Simulation summary

InGaZnO4 (P2/m), N on O's site next to W on In's site, an ordered alloy by HSE06 (remark: shallow levels aren't counted) → lowest stable charge 1 e